Simulation summary

Calculations on the strontium platinum copper antimonide Sr2PtCu3Sb4 (#115) with r²SCAN yield a spectral position of the reflectivity minimum of 570 nm and a reflectance at the dip minimum of 34 %.
Calculations on Pd2ZrAl intermetallic (#166) with r²SCAN yield a spectral position of the reflectivity minimum of 390 nm and a reflectance at the dip minimum of 35 %.
With r²SCAN, we obtain for HoIrSn intermetallic (#189) a spectral position of the reflectivity minimum of 630 nm and a reflectance at the dip minimum of 41 %.
Calculations on SrScMgPt2 intermetallic (#119) with r²SCAN yield a spectral position of the reflectivity minimum of 470 nm and a reflectance at the dip minimum of 37 %.
Calculations on the silver gold aluminum telluride AgAu2AlTe4 (#121) with r2SCAN+rVV10 yield a spectral position of the reflectivity minimum of 610 nm and a reflectance at the dip minimum of 6 %.
Calculations on the cesium rubidium gold hydride Cs4RbAu2H (#12) with r²SCAN yield a spectral position of the reflectivity minimum of 520 nm and a reflectance at the dip minimum of 4 %.
With r²SCAN, we obtain for BaAuAl2Sn (I4mm) a spectral position of the reflectivity minimum of 490 nm and a reflectance at the dip minimum of 53 %.
Calculations on Sc6GeP2Te3 (#12) with r²SCAN yield a spectral position of the reflectivity minimum of 450 nm and a reflectance at the dip minimum of 35 %.